First-principles data

Task: estimate the optB88-vdW result for WMnFeAl (space group F-43m) (remark: without LO-TO splitting).
Answer: ω_max(Γ) 340 cm^-1

Task: estimate the r2SCAN meta-GGA result for La3IO8 (space group Cmcm).
Answer: computed electronic band gap 3.2 eV

Task: estimate the r2SCAN meta-GGA result for YScO2S (space group P4mm) (T/K = 300).
Answer: 50% quantile of the κL-weighted phonon frequency distribution 77 cm^-1 and 90% quantile of the κL-weighted phonon frequency distribution 260 cm^-1

Task: estimate the HSE06 hybrid DFT result for V2PdAu (space group P4/mmm) (on the lattice of V2PdCu).
Answer: N(E) within ~0.2 eV of EF 0.644 states/eV per atom, avg. Fermi velocity vF 3.935 10⁵ m/s, modulus of rigidity (Hill average) 130.4 GPa, polycrystalline Young's modulus (Hill) 345.1 GPa, elastic stiffness c11 421.1 GPa and elastic stiffness c12 343.9 GPa

Q: What does r2SCAN meta-GGA give for CaMgZn (space group P21/c)?
A: The mean Ca Bader volume is 16.5 Å3, the mean Mg Bader volume is 16.6 Å3 and the mean Zn Bader volume is 41.4 Å3.

Task: estimate the r2SCAN + SOC result for free carriers (electrons) in AuScSnTe3 (space group P2_1/m) (remark: The undoped crystal's own electrons and holes change the coefficient by 10 μV/K or more up to 10¹⁸ per cm³ at 300 K, up to 10¹⁹ at 600 K and up to 10²⁰ at 900 K, and the second set's often at heavier doping and lower temperature too. Those values, of which some even have their sign reversed, hang on the gap, and on giving electrons and holes the same relaxation time. r2SCAN usually makes a gap too narrow. HSE06 gives these bands a gap of 0.54 eV).
Answer: thermoelectric power at 900 K and a carrier density of 1e+18 cm⁻³ 45 μV/K, thermoelectric power at 900 K and a carrier density of 1e+19 cm⁻³ 3 μV/K, thermoelectric power at 900 K and a carrier density of 1e+20 cm⁻³ -209 μV/K and thermoelectric power at 900 K and a carrier density of 1e+21 cm⁻³ -120 μV/K

Task: estimate the r2SCAN meta-GGA result for the (110) surface of LaNi3Ge2 (space group Imma) (no spin).
Answer: surface energy per unit area 1.1 J m⁻²

Q: What does r2SCAN meta-GGA give for RbKZnH4 (space group Cmcm)?
A: The average net Bader charge per Rb atom is 0.81 e, the average net Bader charge per K atom is 0.82 e, the average net Bader charge per Zn atom is 0.61 e and the average net Bader charge per H atom is -0.56 e.

Q: What does HSE06 + SOC give for holes in Ca5P8 (space group C2/m)?
A: The peak τ-scaled power factor σS²/τ at 300 K is 9.4 ×10¹⁰ W/(m K² s), the peak τ-scaled power factor σS²/τ at 600 K is 21 ×10¹⁰ W/(m K² s) and the peak τ-scaled power factor σS²/τ at 900 K is 30 ×10¹⁰ W/(m K² s).

Task: estimate the r2SCAN + SOC result for FeCo2AuN (space group P4/mmm).
Answer: orbital moment of N for a-axis magnetisation 0.003 μB

Q: What does r2SCAN meta-GGA give for BiCu2O4 (space group I41/a)?
A: The maximum local spin magnetic moment μ_spin within a sphere is 0.55 μB, the splitting between spin-up and spin-down bands averaged over the top 1 eV of filled states is 0.056 eV, the avg. spin splitting (CBM to CBM + 1 eV) is 0.052 eV and the stabilization energy of the best altermagnetic state over the best competing magnetic state is 2.2 meV per magnetic atom.

Q: What does r2SCAN+rVV10 give for Cs3Ta2S11 (space group P2_1/c)?
A: The electron effective mass me* at 2° from a is 4.0 m₀, the electron effective mass along b is 7.3 m₀ and the effective electron mass at 2° to the ab-plane normal is 49 m₀.